Simulation summary

- Ba3SbP in P21/c: r²SCAN mean static permittivity 19.3, mean polar phonon 21 meV, mean phonon 12 meV